BaSi<sub>7</sub>N<sub>10</sub> (Pc) by r²SCAN => density 3.69 g/cm3, formation energy with respect to competing phases -23 meV atom⁻¹, E<sub>coh</sub> per atom 5.93 eV/atom
Sb2O3 (Pmn21) by the Bethe-Salpeter equation (on r2SCAN's bands) => lowest singlet exciton binding energy from the Bethe–Salpeter equation 0.411 eV, E(first bright exciton) − E(S<sub>1</sub>) 1 meV, total oscillator strength density of the lowest-lying bright exciton 3.21 per nm³, lowest bright exciton oscillator strength for optimally polarised light 9.6 per nm³, singlet–triplet exchange splitting of the lowest exciton 382.1 meV
Ti<sub>2</sub>CN (P4/mmm), keeping the Zr<sub>2</sub>CN lattice by r²SCAN => average DOS within approximately ±0.2 eV of the Fermi level 0.431 states/eV per atom, mean Fermi speed 4.799 10⁵ m/s
β-lead fluoride by GGA-PBEsol => bulk modulus B<sub>0</sub> 77 GPa; vs expt.: bulk modulus = 60.7 GPa (β)
Sr<sub>2</sub>GeP<sub>4</sub> (I-42d), gap: G0W0, wavelength: 808, thickness: 500 by r²SCAN => calculated E<sub>P</sub> at the smallest direct gap 0.00 eV
TiWRuNi (F-43m) by rSCAN => V/N 14 Å^3/atom
LaBeSi (I4<sub>1</sub>md) by r²SCAN => V/N 20 Å^3/atom
P<sub>2</sub>S<sub>2</sub>BrCl (Pm) by r2SCAN+D4 => density 2.36 g/cm3